DFT results

With HSE, we obtain for lanthanum tantalate (LaTaO4) [C2/c, monoclinic] a net magnetic moment of 0.00 μB per formula unit. With vdW-DF-C09, we obtain for Ca2Fe2OS2F2 [I4/mmm, tetragonal] (remark: another spin order may be lower) a net magnetic moment of 6.38 μB per formula unit.